First-principles data

- FrAsH [C2/m]: r2SCAN meta-GGA volume 31.2 Å³ per atom
- Au4Cs3Rb [P6_3/mmc, no. 194]: r2SCAN meta-GGA formation energy -0.23 eV per atom
- amorphous In0.71W0.16Zn0.13O1.675: r²SCAN+rVV10 (remark: a learned potential made the glass) harmonic heat capacity (100 K) 0.166 J/(g K), harmonic heat capacity (150 K) 0.236 J/(g K), harmonic heat capacity (200 K) 0.289 J/(g K), harmonic heat capacity (250 K) 0.328 J/(g K), harmonic heat capacity (300 K) 0.356 J/(g K), harmonic heat capacity (400 K) 0.391 J/(g K)
- 4H-AlN [P63mc], Ti on Al's site, site 2a at 0 0 0: r²SCAN with HSE06 band edges transition level above valence band (+1/0) 4.01 eV, transition level below conduction band (+1/0) 1.30 eV, transition level above valence band (0/-1) 5.00 eV
- rubidium cadmium chloride [Pnma, no. 62], missing Cd atom (V_Cd): r²SCAN+rVV10 with HSE06 band edges zero phonon line (electron capture at charge -1) 2.33 eV, relaxation energy (electron capture at charge -1) 1.54 eV, mean phonon energy (electron capture at charge -1) 24 meV, lower bound on the Huang Rhys factor (electron capture at charge -1) 65.2, classical barrier to nonradiative capture (electron capture at charge -1) 0.10 eV, emission peak if radiative (electron capture at charge -1) 0.79 eV
- Co2Fe2Ge [R-3m, no. 166]: r2SCAN meta-GGA density 8.63 g/cm³, energy above competing phases 54 meV/atom, cohesive energy 4.66 eV/atom, states at Fermi level 0.44 per eV per atom
- CaTi4N5 [R-3m]: r2SCAN meta-GGA ratio of the second-greatest to the greatest of the three principal plasma energies 1, share of sunlight that a flat surface absorbs 42 %, transmittance of daylight through a film 200 nm thick 2 %, plasmonic quality −ε1/ε2 at 555 nm 0.00, reflectance at 555 nm 16 %, contrast of the reflectance between polarisations at 555 nm 8 points
- MgCdSb4 [F222], (131) surface: r²SCAN+rVV10 (remark: may be polar) surface energy 0.56 J/m²
- F5LaMn [C2/c, no. 15]: r²SCAN+U Curie Weiss temperature -25 K
- Cu2Au3Ge [P4/mmm]: r2SCAN meta-GGA permittivity at 633 nm (ε1) -16, permittivity at 633 nm (ε2) 15
- (010) BaCl4Zn surface [Pbcn, no. 60], 2 Cl termination above Zn, from the bulk band edges: HSE06 hybrid DFT surface electron affinity 2.25 eV
- CsHg2RbS4Tl2 [P2, no. 3], +0.5% biaxial strain in the (001) plane: r2SCAN meta-GGA lowest optical phonon at the zone centre (negative if imaginary) 11.27 cm⁻¹, mean electronic relative permittivity 4.577, long-wavelength refractive index (mean over directions) 2.139
- BPd3Sr [I4mm, no. 107]: r2SCAN meta-GGA states at the Fermi level 0.35 per eV per atom
- CuPd (110)/SrF2 (111) interface: r²SCAN+rVV10 spacing 2.31 Å
- FeMn2NbO6 [R3, no. 146]: r²SCAN+U and HSE06 electronic permittivity 5.31, ionic permittivity 22.6, refractive index 2.30, birefringence 0.155, reflectance below the gap 0.156, electronic polarisability 15.7 Å³ per formula unit
- Mo4Ta2W3 [P-3m1, no. 164]: r2SCAN meta-GGA bulk modulus 276 GPa
- Rh4SnZn3 [R-3m, no. 166]: r2SCAN meta-GGA plasma frequency 5.42 eV, rms Fermi velocity 7.33 ×10⁵ m/s, resistivity times mean free path 13.0 ×10⁻¹⁶ Ω m², lowest plasma frequency 5.06 eV, highest plasma frequency 5.59 eV, resistivity times mean free path along best axis 12.4 ×10⁻¹⁶ Ω m²
- As8NiPd3 [R-3, no. 148]: r2SCAN meta-GGA electrons per atom (filled shells, As 4p) 3.4, band centre from the Fermi level (filled shells, As 4p) -3.42 eV
- LiPtScSn [F-43m, no. 216]: vdW-DF (remark: doubtful: it includes the strain energy of another functional's geometry) formation energy -0.85 eV per atom
- Pt3Ru2V3 [Immm, no. 71]: r2SCAN meta-GGA volume 14.2 Å³ per atom
- Cu2F3 [Imm2]: r²SCAN+U colour CIELAB (L*) 33, colour CIELAB (a*) 10, colour CIELAB (b*) 11, colour CIELAB (C*) 15
- γ-germanium(IV) nitride: GW (G₀W₀@r²SCAN) calculated least direct gap 3.66 eV, quasiparticle weight at valence top 0.79, quasiparticle weight at conduction bottom 0.83, calculated band gap with spin-orbit coupling 3.57 eV, calculated least direct gap with spin-orbit coupling 3.63 eV
- Ba2Bi3Ca2 [C2/m, no. 12]: r²SCAN+rVV10 elastic constant (C46) 0.3 GPa
- Ca5PtAu4 [P4/mmm]: r2SCAN meta-GGA states at the Fermi level 0.54 per eV per atom
- Cu3O14V4Zn [P1, no. 1]: r²SCAN shifted to the HSE06 gap refractive index at 589 nm (at 46° from a) 1.96, refractive index at 589 nm (at 44° from b) 2.19, refractive index at 589 nm (at 32° from c) 2.20
- AsCs2Mg2Sb [P4mm, no. 99]: N12 elastic Debye temperature 169.6 K
- Mo2TeSe3 [P3m1], at 300 K: r²SCAN+rVV10 cubic forces at classical thermal displacements percent of harmonic 13, four phonon percent of heat carrying phonons scattering 2, tunnelling percent of conductivity 0.00
- beta-silicon nitride, Mg dopant on a Si site neighboring a Si antisite on the N site (Mg_Si–Si_N): r2SCAN meta-GGA metastable transition level above valence band (+3/+2) 1.73 eV, metastable transition level above valence band (+2/+1) 1.00 eV
- Heusler CuRh2Sn [Fm-3m, no. 225], dilute Al solute: r2SCAN meta-GGA (remark: it replaces Cu) heat of solution at saturation -0.15 eV, change of volume 1.5 Å³ per solute atom
- F4TlV [P2_1/m, no. 11]: r²SCAN+U net magnetic moment 0.00 μB per atom
- CdCs2SSe [Ima2, no. 46]: LC-ωPBE+SOC volume 36.3 Å³ per atom
- CdCl4NaRb [P2_1/m, no. 11]: r²SCAN+rVV10 energy above hull 95 meV/atom, cohesive energy 3.05 eV/atom, density 3.00 g/cm³